First-principles data

formula; symmetry; case; method; remark; computed Eg [eV]
Hf3ZrSeTe7; Cm; sheet, 1 layer; HSE06+D3(BJ); doubtful; 0.24
RbCl2F; Cm; (010) surface, 11.5 Å film; HISS; -; 5.17
C14H12B2O4; P21/c; -; HSE; -; 3.23
hexagonal Hf4SiC2P; #187; -; r²SCAN; -; 0.00